NiLi5Si2O8 [C2] was studied in r²SCAN+U shifted to the HSE06 gap, where its refractive index in the long-wavelength limit equals 1.76, its high-frequency dielectric constant ε_∞ equals 3.09, its index of refraction n for 589 nm light equals 1.86, its optical birefringence (λ → ∞) equals 0.106, its Δn(589 nm) equals 0.181 and its direct-transition absorption onset at α = 1 × 10⁴ cm⁻¹ equals 2.69 eV.

Within r²SCAN+rVV10 shifted to the HSE06 gap, C15H20N2O3 [Cc] is found to have a refractive index in the long-wavelength limit of 1.74, a high-frequency dielectric constant ε_∞ of 3.02, an index of refraction n for 589 nm light of 1.78, an optical birefringence (λ → ∞) of 0.387, a Δn(589 nm) of 0.446 and an Abbe no. of 22.